First-principles data

ordered Sr₀.₅Ca₀.₅CO₃ (space group Pmc2₁), at 300 K; DFT-r2SCAN; cubic forces at classical thermal displacements percent of harmonic: 13